Computed values

* cubic Ti-V-Rh compound TiV₂Rh (F-43m, no. 216): r²SCAN (remark: metallic, and in good metals electrons carry most of the heat) B/G 2.14, longitudinal speed of sound 6.00 km s⁻¹, transverse sound velocity 3.22 km s⁻¹, mean sound speed 3.60 km s⁻¹, T_Debye 443 K, lower limit of lattice thermal conductivity 1.2 W m⁻¹ K⁻¹
* monoclinic Cu₂NiGeO₄ (P2/m, no. 10), for T = 600 K: r²SCAN+U phononic part of the thermal conductivity for heat flow along the crystallographic a axis 7.7 W m⁻¹ K⁻¹, LTC along the b-axis 8.3 W m⁻¹ K⁻¹, κ_L,c 16 W m⁻¹ K⁻¹
* triclinic Ag₂MnAuCl₈ (silver manganese gold chloride) (P-1, no. 2): r²SCAN+U volume per atom 23.9 A^3/atom
* monoclinic CsTlGeSeS₂ (C2/m, no. 12): r²SCAN+rVV10 effective mass of electrons in the [10−1] direction 0.81 m₀, electron effective mass along the b axis 1.1 m₀, effective electron mass at 21° to the ab-plane normal 1.9 m₀
* monoclinic CsThS₃ (cesium thorium sulfide) (C2/m, no. 12): r²SCAN+rVV10 E_hull 68 meV atom⁻¹, energy of cohesion 5.10 eV/atom, ρ 4.90 g/cm³, formation enthalpy with spin-orbit coupling -1.831 eV/atom
* orthorhombic La₂Zn₂O₅ (lanthanum zinc oxide) (Pnma, no. 62), Zr_{La} defect, in the growth limit that most favours this defect: r²SCAN with HSE06 band edges formation energy at the VBM for charge state +1 -0.43 eV, formation energy at the VBM for charge state -1 5.13 eV
* orthorhombic Mn₅Si₃ (manganese silicide) (Cmmm, no. 65): r²SCAN minimum manganese–silicon bond distance d_min 2.39 angstrom
* tetragonal Fe-Ga compound FeGa₃ (P4₂/mnm, no. 136), conduction electrons: r²SCAN + SOC (remark: The undoped crystal's own electrons and holes change the coefficient by 10 μV/K or more up to 10¹⁹ per cm³ at 600 K and up to 10²⁰ at 900 K, and the second set's often at heavier doping and lower temperature too. Those values hang on the gap, and on giving electrons and holes the same relaxation time. HSE06 gives these bands a gap of 0.94 eV) Seebeck coefficient at 300 K and a carrier concentration of 1e+18 cm⁻³ -576 uV/K, Seebeck coefficient at 300 K and a carrier concentration of 1e+19 cm⁻³ -379 uV/K, Seebeck coefficient at 300 K and a carrier concentration of 1e+20 cm⁻³ -195 uV/K, Seebeck coefficient at 300 K and a carrier concentration of 1e+21 cm⁻³ -99 uV/K
* NaCu3TiS4 (P-43m): PET-OMat-S (machine-learned potential) enthalpy of formation -0.81 eV/atom
* rhombohedral Sn₄S₇Se (R3m, no. 160): r²SCAN electron effective mass 0.41 m₀
* rhombohedral Zr₃N₂ (zirconium nitride) (R-3c, no. 167), (0001) surface plane, 7.8 Å thick film: optB88-vdW DOS within ~0.2 eV of E_F 0.591 states/eV per atom
* Cd8SSe2Te5 (Pmm2): HSE enthalpy of formation -0.63 eV/atom
* BiGeTeO6 (P-31c): r²SCAN normalized volume derivative of the magnetic moment, (V/M)(dM/dV) 0.01, bulk modulus 139 GPa
* Sc12Cu6Sn (Im-3): r²SCAN Sc 3d projected DOS at the Fermi level (states/eV per Sc atom) 1.04, Cu 3d projected DOS at the Fermi level (states/eV per Cu atom) 0.13, Sn 5s projected DOS at the Fermi level (states/eV per Sn atom) 0.012, Sn 5p projected DOS at the Fermi level (states/eV per Sn atom) 0.15
* hexagonal Hf₃Zr₃CoSb₂ (hafnium zirconium cobalt antimonide) (P-62m, no. 189): r²SCAN DOS within ~0.2 eV of E_F 0.702 states/eV per atom, shear modulus (VRH average) 76.97 GPa, Hill-averaged Young's modulus 192.2 GPa, C11 227.4 GPa, C12 88.55 GPa, C13 80.61 GPa
* Mn2In2O7 (Fd-3m): r²SCAN ρ 6.53 g/cm³, decomposition energy ΔE_d (compound minus competing phases) -15 meV atom⁻¹, energy of cohesion 4.78 eV/atom
* cubic antiperovskite Ca3GeO (Pm-3m), (100) surface, ending in half a plane of Ca2O over CaGe: r²SCAN (remark: The ionisation energy lies outside the usual range, so it may be wrong) Δz of surface O (positive away from the slab center) -0.16 angstrom
* Sc2Rh2In3 (C2/m): r²SCAN enthalpy of formation -0.68 eV/atom
* orthorhombic Ta-W-Mn compound Ta₂WMn (Pmma, no. 51): r²SCAN minimum tantalum–manganese bond distance d_min 2.61 angstrom, minimum tantalum–tungsten bond distance d_min 2.73 angstrom
* tetragonal La-Pd-Zn compound LaPd₆Zn (P4/mmm, no. 123): r²SCAN La 5d projected DOS at the Fermi level (states/eV per La atom) 0.53, La 4f projected DOS at the Fermi level (states/eV per La atom) 0.039, Pd 4d projected DOS at the Fermi level (states/eV per Pd atom) 0.68, Zn 3d projected DOS at the Fermi level (states/eV per Zn atom) 0.011
* K2LiMnBr5 (Cmc21): r²SCAN+U+rVV10 shifted to the HSE06 gap refractive index in the long-wavelength limit 1.74, electronic dielectric constant 3.04, real refractive index (589 nm) 1.77, optical anisotropy Δn in the long-wavelength limit 0.012, birefringence at 589 nm 0.013, Abbe number 34
* orthorhombic La-Pd-Ag compound La₄PdAg₃ (Pmm2, no. 25), ε_biax = +0.75% in the (001) plane: TASK DOS within ~0.2 eV of E_F 0.745 states/eV per atom
* rhombohedral Zr₅C₄O (R-3m, no. 166): r²SCAN with the coupling to phonons r2SCAN electronic specific heat coefficient γ, including any spin-orbit correction 15.03 mJ/(mol K²)
* monoclinic RbCr₅O₈ (rubidium chromium oxide) (C2/m, no. 12): r²SCAN+U electron effective mass 7.60 m₀